crystal	symmetry	system	theory	remark	net magnetic moment [μB per atom]
VY11B18O3	P3m1	-	r²SCAN	-	0.00
SnZrGeO6	P4_2nm	-	r2SCAN+U+rVV10	-	0.00
CrAgTe2	Cm	-	rMS-RPBEl	not the ground state	0.00
VScNaF6	P4_2nm	-	r2SCAN+U	-	0.33
GaMn2Ta	P4/mmm	+2.4% biaxial strain in the (001) plane	PBEsol	-	0.49
Cs3Sc2PuS6	C2/m	-	r2SCAN+rVV10	-	0.00
Al2Ti6N	I4/mmm	-	r²SCAN	-	0.08
IrMnP8	P-1	-	r²SCAN	-	0.00
ZrSr3Se5	C2/c	-	r²SCAN	-	0.00
Al5Fe2Ge3	P3m1	-	r²SCAN	the magnetic order is undecided	0.13
AlMgRbH6	P3m1	-	r2SCANh	-	0.00
HgNaFrF6	P312	-	r²SCAN	-	0.00
GaCaC3	P6_3/mmc	-	r²SCAN	-	0.00
GeVSe3	P-1	-	r2SCAN+rVV10	-	0.00
Rh3Cr	Pm-3m	-	r2SCAN-L	-	0.39
Ti2MnYO6	P4_2/nmc	-	r²SCAN	the magnetic order is undecided	0.10